According to vdW-DF-C09, a sheet of ordered W$_{0.5}$Mo$_{0.5}$O$_3$ (Pm) (N = 2 layers) has a cleavage energy of 0.6 J/m2.

At the PBEsol+D3(BJ) level, c-BP (+2.4% (001) biaxial strain, out-of-plane dimension fixed) shows an electron effective mass of 0.31 m_0. Experiment gives unstrained BP (zincblende, F-43m) an electron mass of 0.67 m_e (300 K).